Computed values

We ran SevenNet-l3i5 (machine-learned potential) on PtRh3Al in Imm2 (remark: doubtful: it relaxed to a cell whose proportions differ from the given one's by over 8%) and found that its cell volume is 145.1 Å³ and its number of atoms in the cell is 10.